HfPd7Ga2 in I4/mmm; r²SCAN; mean atoms-in-molecules (AIM) basin volume for Hf: 12.5 Å³; mean atoms-in-molecules (AIM) basin volume for Pd: 17.9 Å³; mean atoms-in-molecules (AIM) basin volume for Ga: 11.7 Å³